Calculated properties

Task: estimate the DFT (r2SCAN) result for Al3P2Sb (I-4m2).
Answer: theoretical Eg (direct) 1.515 eV

Task: estimate the DFT (LDA) result for Ba2MgSeO6 (Fm-3m) (+2.4% equibiaxial strain in (001)).
Answer: theoretical Eg (direct) 0.814 eV

Q: What does SCAN+rVV10 give for In2AlGaB2As6 (P1)?
A: The theoretical Eg (direct) is 0.603 eV.

Q: What does hybrid DFT (HSE06) give for lithium niobate-type magnesium titanate (uniaxial ε_[11-20] = +2%, ε⊥ = 0)?
A: The theoretical Eg (direct) is 5.271 eV.
As measured, unstrained MgTiO3 (geikielite, R-3) has a band gap of 3.7 eV.